Calculations on Na2In2SiS6 (Cc) with PBEsol yield a conventional cell volume (44 atoms) of 1093 Å³ and a volume per atom of 24.83 Å³.
Calculations on LaIrGe (I41md) with r2SCAN yield a volume of the conventional unit cell (12 atoms) of 272.5 Å³.
With r²SCAN+U+rVV10, we obtain for Rb2MnInBr6 (Fm-3m) a unit cell volume (Z = 4) of 1312 Å³.
Calculations on BiNiReO6 (P-1) with r²SCAN+U yield a volume of the unit cell of 275.6 Å³, a number of formula units Z of 2 and a volume per atom of 15.31 Å³.
Calculations on RhPS (P213) with PBE yield a cell volume V (Z = 4) of 183.6 Å³ and a volume per atom of 15.30 Å³.
With PBEsol, we obtain for Ca5Ag (P4/mmm) a volume of the conventional unit cell of 208.5 Å³, a number of formula units Z of 1 and a volume per atom of 34.74 Å³.
With PBEsol, we obtain for Mg3Pt3Al2 (Immm) a unit cell volume (Z = 2) of 248.5 Å³.
Calculations on Pd2Al (Pnma) with r2SCAN yield a cell volume (12 atoms) of 173.5 Å³.